First-principles data

MACE-MPA-0 (machine-learned potential) gives orthorhombic MnAu2 [Immm] a volume of the conventional unit cell of 103.5 Å³ and a number of formula units Z of 2.
PET-OMat-S (machine-learned potential) gives tetragonal ScMn2Al5 [I4/mmm] a volume of the conventional unit cell (16 atoms) of 244.5 Å³ and a volume per atom of 15.28 Å³.
DFT (r2SCAN) predicts that tetragonal Mg5Ag4Al [P4/mmm] has a volume of the conventional unit cell (Z = 1) of 182.2 Å³.
DFT (r2SCAN) predicts that orthorhombic PdTeSe [Pmn21] has a volume of the conventional unit cell of 140.0 Å³ and a number of formula units Z of 2.
MACE-MPA-0 (machine-learned potential) predicts that Cu2MnSn [Ama2] (remark: not the ground state) has a volume of the conventional unit cell (Z = 4) of 238.6 Å³ and a volume per atom of 14.91 Å³.
MACE-MPA-0 (machine-learned potential) gives orthorhombic SnSi2O6 [C222] a volume of the conventional unit cell of 296.8 Å³, a number of atoms in the cell of 18 and a volume per atom of 16.49 Å³.
DFT (r2SCAN) predicts that tetragonal Ca2SnSiTe6 [I-42m] has a volume of the conventional unit cell of 693.8 Å³ and a number of atoms in the cell of 20.
DFT-PBEsol predicts that rhombohedral Mo2Si5C7 [R3m] has a volume of the conventional unit cell (hexagonal axes, Z = 3) of 460.6 Å³.
MACE-MPA-0 (a learned potential that was trained on PBE), at its own relaxed structure and not DFT's predicts that alpha-tantalum hemicarbide has a volume of the conventional unit cell of 41.46 Å³ and a number of atoms in the cell of 3.
MACE-MPA-0 (machine-learned potential) gives monoclinic lanthanum dititanate (La2Ti2O7) [C2/m] a volume of the conventional unit cell (Z = 2) of 372.7 Å³.
DFT (r2SCAN) predicts that skutterudite BaRu4Sb12 has a volume of the conventional unit cell (Z = 2) of 824.8 Å³.
DFT (r2SCAN) gives monoclinic Rb2PbGeBr6 [Pc] a volume of the conventional unit cell of 742.2 Å³ and a number of formula units Z of 2.
DFT-PBE predicts that WMo [P4/mmm] has a volume of the conventional unit cell (6 atoms) of 95.60 Å³.
r²SCAN+U+rVV10 gives monoclinic TlNiFe2Cl8 [Cm] a volume of the conventional unit cell of 607.4 Å³, a number of atoms in the cell of 24 and a volume per atom of 25.31 Å³.
rVV10 predicts that monoclinic SnGe3Se3Te [Pm] has a volume of the conventional unit cell of 220.1 Å³ and a number of atoms in the cell of 8.
DFT (r2SCAN) predicts that monoclinic K3TmO3 [C2/m] has a volume of the conventional unit cell of 585.5 Å³ and a number of formula units Z of 4.
SCAN predicts that MgPbSSe [P-6m2] has a volume of the conventional unit cell (Z = 2) of 186.4 Å³.
DFT (r2SCAN) gives hexagonal La2RhGe3 [P6/mmm] a volume of the conventional unit cell (Z = 2) of 274.6 Å³.
r²SCAN+D4 predicts that rhombohedral La5Au2Bi3Sb2 [R3m] has a volume of the conventional unit cell (hexagonal axes, 36 atoms) of 1153 Å³.
vdW-DF-cx gives orthorhombic WTe3 [Cmcm] a volume of the conventional unit cell (Z = 4) of 401.5 Å³ and a volume per atom of 25.09 Å³.
LAK predicts that trigonal LaYSiN2O2 [P3m1] has a volume of the conventional unit cell (7 atoms) of 119.5 Å³.
BEEF-vdW gives triclinic Cu4Al5 [P-1] a volume of the conventional unit cell of 127.4 Å³ and a number of formula units Z of 1.
DFT-PBEsol predicts that AuCu3-type YIn3 [Pm-3m] has a volume of the conventional unit cell of 95.18 Å³ and a number of atoms in the cell of 4.
r²SCAN+rVV10 gives monoclinic AuRhTe4 [C2/m] a volume of the conventional unit cell (Z = 2) of 304.3 Å³.